DFT results

| Crystal | Space group | Theory | Result |
|---|---|---|---|
| intermetallic Mn3Sn | P63/mmc | revPBE | conventional cell volume (Z = 2) 121.7 Å³ |
| AuAsO4 | I-4 | r²SCAN+D3(BJ) | unit-cell volume (12 atoms) 159.8 Å³; volume per atom 13.32 Å³ |
| YBiIn2O6 | P3 | r²SCAN+rVV10 | cell volume 431.1 Å³; number of formula units Z 3 |
| In3Al2P5 | R-3m | WC | cell volume V (hexagonal axes) 568.7 Å³; number of formula units Z 3 |
| intermetallic SrLi | Pm-3m | PBE+D3(BJ) | cell volume V 72.01 Å³; number of formula units Z 1 |
| In2SnSe (indium tin selenide) | I-42d | r²SCAN+rVV10 | cell volume V 521.1 Å³; number of formula units Z 4; volume per atom 32.57 Å³ |
| KMnCrCl6 (potassium manganese chromium chloride) | P312 | DFT (PBE) | unit cell volume 250.4 Å³; number of formula units Z 1; volume per atom 27.82 Å³ |
| La6IrCl11 (lanthanum iridium chloride) | C2/m | r²SCAN+rVV10 | volume of the conventional unit cell (36 atoms) 998.6 Å³ |
| BiIn2LaTe6 (bismuth indium lanthanum telluride) | Cm | r²SCAN+D3(BJ) | unit cell volume 697.1 Å³; number of atoms in the cell 20; volume per atom 34.85 Å³ |
| intermetallic InGa | Pm-3m | revPBE | volume of the unit cell 48.12 Å³; number of formula units Z 1 |
| MgCuO2 (magnesium copper oxide) | P-6m2 | vdW-DF-cx | volume of the unit cell (4 atoms) 44.48 Å³ |
| WMoSe4 | Pmmn | PBE+D3(BJ) | unit cell volume 237.7 Å³; number of formula units Z 2 |
| intermetallic FePt3Ni12 | P4/mmm | r2SCAN meta-GGA | unit cell volume 186.1 Å³; number of formula units Z 1 |
| CaThV2O8 (calcium thorium vanadium oxide) | I-4 | r²SCAN+U | volume of the conventional unit cell (24 atoms) 301.7 Å³; volume per atom 12.57 Å³ |
| PbI2 (lead iodide) | R-3 | r²SCAN+rVV10 | unit cell volume (hexagonal axes, 27 atoms) 1184 Å³ |
| Ca2AuGa | Amm2 | PET-OMAD-S (machine-learned potential) | unit-cell volume 200.4 Å³; number of atoms in the cell 8 |